Task: estimate the r²SCAN+rVV10 with HSE06 band edges result for a HgI2/HfS2 heterobilayer.
Answer: conduction band discontinuity ΔE_c (positive if higher in the top layer) 0.962 eV

Task: estimate the r²SCAN+rVV10 with HSE06 band edges result for a ZrNBr/BiI3 heterobilayer.
Answer: conduction band discontinuity ΔE_c (positive if higher in the top layer) 0.220 eV

Q: What does r²SCAN+rVV10 with HSE06 band edges give for a PbFI/GaSe heterobilayer?
A: The conduction band discontinuity ΔE_c (positive if higher in the top layer) is -0.874 eV.

Q: What does r²SCAN+rVV10 with HSE06 band edges give for a SnSe2/MoO3 heterobilayer (remark: unreliable, as it has next to no gap)?
A: The conduction band discontinuity ΔE_c (positive if higher in the top layer) is 0.830 eV.